Calculated properties

We ran DFT (LDA) on Sb$_8$Se$_3$Te (#156) and found that its cell volume V is 336.4 Å³ and its number of formula units Z is 1.